Calculated properties

compound & symmetry & method & result \\
\hline
rock-salt scandium mononitride & Fm-3m & r2SCAN & mean phonon frequency (Sc) 284 cm-1; mean phonon frequency (N) 478 cm-1 \\
Ba3 Mn1 O9 Sb2 & P-3m1 & r²SCAN+U & mean phonon frequency 290 cm-1; Debye temperature of the mean phonon frequency 555 K; widest phonon gap 32 cm-1; zero point energy 53.8 meV/atom; isochoric specific heat at 298 K 0.362 J/(g K) \\
In6 Mg1 O12 W1 & P-1 & r²SCAN+U & mean phonon frequency (Mg) 349 cm-1; mean phonon frequency (In) 172 cm-1; mean phonon frequency (W) 173 cm-1; mean phonon frequency (O) 430 cm-1 \\
Sr2YRuO6 & P21/c & r2SCAN & mean phonon frequency (Sr) 125 cm-1; mean phonon frequency (Y) 206 cm-1; mean phonon frequency (Ru) 270 cm-1; mean phonon frequency (O) 391 cm-1 \\
Fe1 Ni5 & Cmmm & r2SCAN & mean phonon frequency (Fe) 217 cm-1; mean phonon frequency (Ni) 211 cm-1 \\
C4H8Li2O8 & P-1 & r²SCAN+rVV10 & mean phonon frequency (Li) 418 cm-1; mean phonon frequency (H) 1708 cm-1; mean phonon frequency (C) 944 cm-1; mean phonon frequency (O) 477 cm-1 \\
orthorhombic Dy2TiO5 & - & r2SCAN & mean phonon frequency (Dy) 137 cm-1; mean phonon frequency (Ti) 372 cm-1; mean phonon frequency (O) 433 cm-1 \\
Ca1 Cu3 Ga2 O12 Sb2 & Pn-3 & r2SCAN & mean phonon frequency (Ca) 187 cm-1; mean phonon frequency (Cu) 217 cm-1; mean phonon frequency (Ga) 228 cm-1; mean phonon frequency (Sb) 245 cm-1; mean phonon frequency (O) 460 cm-1 \\
Ca4 O6 Pt1 & R-3c & r2SCAN & mean phonon frequency (Ca) 220 cm-1; mean phonon frequency (Pt) 199 cm-1; mean phonon frequency (O) 399 cm-1 \\
CH5ClNO3PZn & P21/c & r²SCAN+rVV10 & mean phonon frequency (Cl) 154 cm-1 \\
Fe2ZrO5 & Cmcm & r²SCAN+U & mean phonon frequency (Fe) 247 cm-1; mean phonon frequency (Zr) 233 cm-1; mean phonon frequency (O) 426 cm-1 \\
MgPtTeO6 & P42nm & r2SCAN & mean phonon frequency (Mg) 357 cm-1; mean phonon frequency (Pt) 205 cm-1; mean phonon frequency (Te) 254 cm-1; mean phonon frequency (O) 491 cm-1 \\
CsFeS2 & Immm & r²SCAN+rVV10 & mean phonon frequency (Cs) 55 cm-1; mean phonon frequency (Fe) 218 cm-1; mean phonon frequency (S) 223 cm-1 \\
α-zinc dichloride & - & r²SCAN+rVV10 & mean phonon frequency (Zn) 150 cm-1; mean phonon frequency (Cl) 184 cm-1 \\
Cu2(PO4)(OH) & P21/c & r2SCAN & mean phonon frequency (Cu) 191 cm-1; mean phonon frequency (H) 1706 cm-1; mean phonon frequency (P) 626 cm-1; mean phonon frequency (O) 498 cm-1 \\
aluminium sulphide & Cc & r2SCAN & mean phonon frequency (Al) 328 cm-1; mean phonon frequency (S) 259 cm-1 \\
half-Heusler ErAuPb & - & r2SCAN & mean phonon frequency (Er) 101 cm-1; mean phonon frequency (Au) 93 cm-1; mean phonon frequency (Pb) 92 cm-1 \\
Fe1 La1 O6 Te1 & P-31c & r²SCAN+U & mean phonon frequency (La) 116 cm-1; mean phonon frequency (Fe) 257 cm-1; mean phonon frequency (Te) 256 cm-1; mean phonon frequency (O) 440 cm-1 \\
Ba3Te4O11 & P-1 & r2SCAN & mean phonon frequency (Ba) 99 cm-1; mean phonon frequency (Te) 176 cm-1; mean phonon frequency (O) 381 cm-1 \\
Li1 Mg1 O4 V1 & Cmcm & r2SCAN & mean phonon frequency (Li) 373 cm-1; mean phonon frequency (Mg) 299 cm-1; mean phonon frequency (V) 425 cm-1; mean phonon frequency (O) 452 cm-1 \\
In1 P1 S3 Se1 & P1 & r²SCAN+rVV10 & mean phonon frequency (In) 119 cm-1; mean phonon frequency (P) 399 cm-1; mean phonon frequency (Se) 142 cm-1; mean phonon frequency (S) 247 cm-1 \\
O1 Sc2 Se2 & C2/m & r2SCAN & mean phonon frequency (Sc) 226 cm-1; mean phonon frequency (O) 408 cm-1; mean phonon frequency (Se) 142 cm-1 \\
F6 Tc1 Tl2 & P-3m1 & r2SCAN & mean phonon frequency (Tl) 43 cm-1; mean phonon frequency (Tc) 258 cm-1; mean phonon frequency (F) 270 cm-1 \\
Ga1 In1 S3 & Cmc21 & r²SCAN+rVV10 & mean phonon frequency (In) 119 cm-1; mean phonon frequency (Ga) 179 cm-1; mean phonon frequency (S) 254 cm-1 \\